BaCaSn (Pnma) was studied in DFT (r2SCAN), where its mean phonon frequency (Ba) equals 67 cm-1, its mean phonon frequency (Ca) equals 149 cm-1 and its mean phonon frequency (Sn) equals 87 cm-1. Within r2SCAN+rVV10, LaSb3Ti (Pbcm) is found to have a states at Fermi level with spin-orbit coupling of 0.42 per eV per atom. Within hybrid DFT (HSE06), the Y_i defect in S4Y2Zn (Pnma) (remark: further charges may be stable) is found to have a transition level above valence band (+3/+2) of 2.16 eV, a transition level below conduction band (+3/+2) of 1.23 eV, a transition level above valence band (+2/+1) of 2.68 eV and a transition level below conduction band (+2/+1) of 0.71 eV. Ag2Se3Si (C2/c) was studied in hybrid DFT (HSE06), where its calculated smallest direct gap equals 1.111 eV. Within DFT (r2SCAN), the B10FeTh2 (2 0 1) surface (Pbam) (terminated by 2 B over B) is found to have a tensile surface stress averaged over directions of 1.7 N/m. Within DFT (r2SCAN), Au2O4Sr (I4_1/a) is found to have a thermal pressure at 300 K (a) of 2.6 MPa/K, a thermal pressure at 300 K (b) of 2.6 MPa/K and a thermal pressure at 300 K (c) of 3.0 MPa/K. Within DFT (r2SCAN), Au2CeIn (Fm-3m) is found to have an interband ε2 (0.5 eV) of 103, an interband ε2 (0.75 eV) of 63, an interband ε2 (1 eV) of 36, an interband ε2 (1.25 eV) of 34, an interband ε2 (1.5 eV) of 21 and an interband ε2 (2 eV) of 9.7. Br4CsRb2Tl (P2/m) was studied in r2SCAN+rVV10, where its bulk modulus equals 17 GPa. GaHfRhRu (F-43m) (+4.5% biaxial strain in the (001) plane, other dimensions held) was studied in DFT (PBEsol) (remark: without LO-TO splitting), where its top optical phonon equals 193 cm⁻¹. MnCu4Sn (F-43m) was studied in DFT (r2SCAN), where its rms displacement along one axis at 298 K (Mn) equals 0.102 Å, its rms displacement along one axis at 298 K (Cu) equals 0.095 Å and its rms displacement along one axis at 298 K (Sn) equals 0.086 Å. Within DFT (r2SCAN), monoclinic Cu2S3Si is found to have a mean on site force constant (Cu) of 68 N/m, a mean on site force constant (Si) of 263 N/m and a mean on site force constant (S) of 179 N/m. Br2CeCl (P2_1/m) was studied in r2SCAN+U, where its nearest neighbours (Ce–Cl) equals 2.92 Å and its nearest neighbours (Ce–Br) equals 3.07 Å. R-phase BiFeO3 (+1.8% shear strain between [0001] and [11-20]) was studied in PBEsol+DMFT, where its largest lasting moment of a d shell in the paramagnet equals 4.687 μB and its largest instantaneous moment of a d shell equals 4.715 μB. Within r2SCAN+rVV10, R3m NiS(10-11) on P63/mmc Na3P(10-10) is found to have a shortest distance across of 2.16 Å and an interface dipole of 2.88 eV. CaSbSr (I4/mmm) (at 300 K) was studied in r2SCAN+rVV10, where its cubic forces at classical thermal displacements percent of harmonic equals 17, its four phonon percent of heat carrying phonons scattering equals 11 and its tunnelling percent of conductivity equals 3. Within r2SCAN+rVV10 with HSE06 band edges, In2Se3-tet on GaS is found to have an electron barrier from the lower sheet into the upper of -0.460 eV.